Calculated properties

GaAlN2 in R-3m by WC => unit cell volume (hexagonal axes) 107.7 Å³, number of formula units Z 3
lithium peroxide in P42/mmc by MACE-MPA-0 (machine-learned potential) => unit cell volume 45.03 Å³, number of atoms in the cell 4
La2Pt2Pd4B in I4/mmm by r2SCAN => unit cell volume (18 atoms) 315.9 Å³, volume per atom 17.55 Å³
CrO2 in Pbcn by r2SCAN => unit cell volume (12 atoms) 111.5 Å³, volume per atom 9.290 Å³
1T-Gd2CCl2 by PET-OMat-S+D3(BJ) (machine-learned potential) => unit cell volume 110.0 Å³, number of atoms in the cell 5
Rb2Mo2O5(C2O4)2·2H2O in P21/c by r2SCAN+U+rVV10 => unit cell volume 711.7 Å³, number of atoms in the cell 54
Mg2ZrTiPt4Bi4 in I-4 by PBEsol => unit cell volume 527.9 Å³, number of formula units Z 2, volume per atom 22.00 Å³
RuAl6Si2 in P-62m by PET-OMAD-S (machine-learned potential) => unit cell volume 141.1 Å³, number of atoms in the cell 9, volume per atom 15.67 Å³
HfMn7Co16Si8 in Fm-3m by r2SCAN => unit cell volume 1428 Å³, number of formula units Z 4
MgCd3Te4 in Amm2 by HSEsol => unit cell volume 542.1 Å³, number of formula units Z 2
CrGa4 in Im-3m by r2SCAN => unit cell volume 175.6 Å³, number of atoms in the cell 10
GeSiO4 in P63mc by LDA+U => unit cell volume 226.3 Å³, number of atoms in the cell 12
molybdenum triselenide in Imma by LDA => unit cell volume 354.7 Å³, number of atoms in the cell 16
In5GaP3Sb3 in P3m1 by MACE-MPA-0 (machine-learned potential) => unit cell volume 362.2 Å³, number of atoms in the cell 12, volume per atom 30.18 Å³
CuTaO3 in C2/m by r2SCAN+U => unit cell volume 550.4 Å³, number of formula units Z 8
Au6Zn2In in C2/m by r2SCAN => unit cell volume (Z = 2) 315.7 Å³
In2GaP2As in P3m1 by PET-MAD-S 1.6 (machine-learned potential) => unit cell volume (Z = 1) 148.4 Å³
Nb8Ru3IrCo12 in R-3m by PBEsol => unit cell volume (hexagonal axes) 934.6 Å³, number of formula units Z 3
MgHfS3 in P4mm by PET-OMAD-S+D3(BJ) (machine-learned potential) => unit cell volume (5 atoms) 119.1 Å³, volume per atom 23.83 Å³
Ge3Si in P-4m2 by GFN1-xTB (tight binding) => unit cell volume (4 atoms) 94.88 Å³, volume per atom 23.72 Å³
2H-LiNbS2 by PBEsol => unit cell volume 123.4 Å³, number of formula units Z 2
NiOs2O6 in R3 by r2SCAN+U => unit cell volume (hexagonal axes, Z = 3) 297.8 Å³
TiNi5 in F-43m by SevenNet-l3i5 (machine-learned potential) => unit cell volume 281.8 Å³, number of atoms in the cell 24
Tm6MnGe2S14 in P3 by PBE => unit cell volume 477.0 Å³, number of formula units Z 1, volume per atom 20.74 Å³